First-principles data

[r²SCAN + SOC] SrAgSeF (P4/nmm), electrons: Seebeck coefficient at 600 K (doping 1e+18 per cm³) = -435 μV/K, Seebeck coefficient at 600 K (doping 1e+19 per cm³) = -243 μV/K, Seebeck coefficient at 600 K (doping 1e+20 per cm³) = -89 μV/K
[HSE06 + SOC] Lu₂(CN₂)₃ (R-3c, #167), conduction electrons: Seebeck coefficient at 600 K (doping 1e+18 per cm³) = -775 μV/K, Seebeck coefficient at 600 K (doping 1e+19 per cm³) = -576 μV/K, Seebeck coefficient at 600 K (doping 1e+20 per cm³) = -378 μV/K, Seebeck coefficient at 600 K (doping 1e+21 per cm³) = -182 μV/K